At the the Boltzmann equation for a metal (r2SCAN, scaled by Ziman's formula, with PBEsol's spin-orbit correction) level, Hf$_4$CN$_3$ (space group #221) (spin-orbit: if heavy) shows a Ziman resistivity ρ$_e$-ph at T = 77 K (r²SCAN plus SOC correction, if any) of 1.84 μΩ cm.
At the the Boltzmann equation for a metal (r2SCAN, scaled by Ziman's formula, with PBEsol's spin-orbit correction) level, WTi$_3$Mg$_2$N$_6$ (space group #160) (spin-orbit: if heavy) shows a Ziman resistivity ρ$_e$-ph at T = 77 K (r²SCAN plus SOC correction, if any) of 8.73 μΩ cm.